| Crystal | Space group | Functional | Ag 4d electron count per atom (filled states) | Mean energy of the filled silver 4d states measured from the valence band edge [eV] | I 5p electron count per atom (filled states) | Mean energy of the filled iodine 5p states measured from the valence band edge [eV] |
|---|---|---|---|---|---|---|
| NaAg2I3 (sodium silver iodide) | No. 9 | r2SCAN+rVV10 | 9.9 | -2.78 | 5.5 | -2.12 |